First-principles data

Q: What does HSE06 hybrid DFT give for triclinic Ca2ZrTiGe2O10 [P-1]?
A: The cell volume per atom is 12.7 Å3/atom.

Q: What does r2SCAN meta-GGA give for monoclinic CrZr2S4 [C2/m]?
A: The cell volume per atom is 19.3 Å3/atom.

Q: What does DFT (PBEsol) give for monoclinic Al2B6P2Sb5As [Cm]?
A: The cell volume per atom is 18.0 Å3/atom.

Q: What does r2SCAN meta-GGA give for monoclinic LaGaSe2 [P21] ((001) biaxial strain, ε = +1%)?
A: The cell volume per atom is 25.6 Å3/atom.